Computed values

1. La₃Pt [Pnma]: DFT-r2SCAN occupation n_5d per La atom 2.2, occupied La 5d band center relative to the Fermi level -1.43 eV, occupation n_4f per La atom 0.1, occupied La 4f band center relative to the Fermi level -1.66 eV, occupation n_5d per Pt atom 8.8, occupied Pt 5d band center relative to the Fermi level -3.66 eV
2. Na₂MnTiS₄ [P2/m]: DFT-r2SCAN occupation n_3d per Mn atom 5.3, occupied Mn 3d band center relative to the Fermi level -3.12 eV, occupation n_3d per Ti atom 2.5, occupied Ti 3d band center relative to the Fermi level -3.43 eV, occupation n_3p per S atom 5.0, occupied S 3p band center relative to the Fermi level -3.30 eV
3. Ni₂PtBi₆ [P3̄1m]: r2SCAN+rVV10 occupation n_3d per Ni atom 8.9, occupied Ni 3d band center relative to the Fermi level -2.07 eV, occupation n_5d per Pt atom 9.0, occupied Pt 5d band center relative to the Fermi level -3.50 eV, occupation n_6s per Bi atom 1.8, occupied Bi 6s band center relative to the Fermi level -10.98 eV
4. Ti₂SiAs₃ [P4̄m2]: DFT-r2SCAN occupation n_3d per Ti atom 3.0, occupied Ti 3d band center relative to the Fermi level -2.13 eV, occupation n_3p per Si atom 2.8, occupation n_4s per As atom 1.6, occupied As 4s band center relative to the Fermi level -11.26 eV, occupation n_4p per As atom 3.6
5. Mn₂Pt₉Bi [P4/mmm]: DFT-r2SCAN occupation n_3d per Mn atom 5.5, occupied Mn 3d band center relative to the Fermi level -2.85 eV, occupation n_5d per Pt atom 9.0, occupied Pt 5d band center relative to the Fermi level -3.33 eV, occupation n_6s per Bi atom 1.8, occupied Bi 6s band center relative to the Fermi level -11.27 eV
6. CeOsSi₃ [I4mm]: DFT-r2SCAN occupation n_5d per Ce atom 2.4, occupied Ce 5d band center relative to the Fermi level -3.19 eV, occupation n_4f per Ce atom 1.1, occupied Ce 4f band center relative to the Fermi level -0.58 eV, occupation n_5d per Os atom 7.3, occupied Os 5d band center relative to the Fermi level -3.01 eV
7. La8Ir3AuTe4 [R-3m]: r2SCAN+rVV10 occupation n_5d per La atom 2.0, occupied La 5d band center relative to the Fermi level -2.61 eV, occupation n_4f per La atom 0.2, occupied La 4f band center relative to the Fermi level -2.15 eV, occupation n_5d per Ir atom 8.1, occupied Ir 5d band center relative to the Fermi level -2.48 eV
8. HfNbSb [Pmmn]: DFT-r2SCAN occupation n_5d per Hf atom 3.2, occupied Hf 5d band center relative to the Fermi level -2.37 eV, occupation n_4d per Nb atom 4.4, occupied Nb 4d band center relative to the Fermi level -2.27 eV, occupation n_5s per Sb atom 1.4, occupied Sb 5s band center relative to the Fermi level -10.83 eV
9. Cs₃GaO₃ [C2/m]: DFT-r2SCAN occupation n_5p per Cs atom 5.9, centre of gravity of the occupied Cs 5p states with respect to the top of the valence band -7.89 eV, occupation n_4s per Ga atom 0.6, centre of gravity of the occupied Ga 4s states with respect to the top of the valence band -5.23 eV, occupation n_4p per Ga atom 0.8, centre of gravity of the occupied Ga 4p states with respect to the top of the valence band -2.15 eV
10. ordered HfPtSn₀.₅Ge₀.₅ [Pm]: DFT-r2SCAN occupation n_5p per Sn atom 3.1, centre of gravity of the occupied Sn 5p states with respect to the top of the valence band -3.02 eV, occupation n_4s per Ge atom 1.4, centre of gravity of the occupied Ge 4s states with respect to the top of the valence band -8.79 eV, occupation n_4p per Ge atom 3.1, centre of gravity of the occupied Ge 4p states with respect to the top of the valence band -3.03 eV
11. CaPa(PO₄)₂ [P1̄]: DFT-r2SCAN occupation n_6d per Pa atom 1.4, centre of gravity of the occupied Pa 6d states with respect to the top of the valence band -6.90 eV, occupation n_5f per Pa atom 1.6, centre of gravity of the occupied Pa 5f states with respect to the top of the valence band -1.94 eV, occupation n_3p per P atom 1.0, centre of gravity of the occupied P 3p states with respect to the top of the valence band -8.00 eV
12. CsRbPtH₂ [R3m]: r2SCAN+rVV10 occupation n_1s per H atom 1.4, centre of gravity of the occupied H 1s states with respect to the top of the valence band -2.41 eV
13. Ca₄Mg₂Zn₃ [C2/m]: DFT-r2SCAN occupation n_3d per Zn atom 10, occupied Zn 3d band center relative to the Fermi level -7.29 eV
14. AgAl [Pmmn]: DFT-r2SCAN occupation n_4d per Ag atom 9.8, occupied Ag 4d band center relative to the Fermi level -5.83 eV, occupation n_3p per Al atom 2.4, occupied Al 3p band center relative to the Fermi level -4.21 eV
15. NbVMoO₆ [C2/c]: r2SCAN+U occupation n_2p per O atom 4.9, centre of gravity of the occupied O 2p states with respect to the top of the valence band -4.40 eV
16. Mg₃Pd₂Ga₇ [C2/c]: DFT-r2SCAN occupation n_4d per Pd atom 9.3, occupied Pd 4d band center relative to the Fermi level -4.20 eV, occupation n_4s per Ga atom 1.2, occupied Ga 4s band center relative to the Fermi level -6.53 eV, occupation n_4p per Ga atom 2.4, occupied Ga 4p band center relative to the Fermi level -3.65 eV